DD-RSH-CAM gives the point defect Cl$_\text{O}$ in RbZn$_2$(HPO$_4$)(PO$_4$) (space group P-1, No. 2) (atomic position 2i: 0.46, 0.73, 0.98) a transition level above valence band (+1/-1) of 6.13 eV and a transition level below conduction band (+1/-1) of 3.02 eV.